Calculated properties

r2SCAN run on MnPd3Sn [C2/c, #15] finished: (ρλ)_max (worst transport axis) = 25.9 ×10⁻¹⁶ Ω m²
r²SCAN+rVV10 run on amorphous Al75Y25 oxide (remark: a learned potential made the glass) finished: electronic dielectric constant = 3.14, static dielectric constant κ = 11.7
r²SCAN+rVV10 run on ordered Hg0.375Zn0.625Se [P-4, #81] finished: E_f = -0.6 eV atom⁻¹
r²SCAN+rVV10 run on RbAg5Cl8 [P-1, #2] finished: calculated minimum direct band gap = 0.16 eV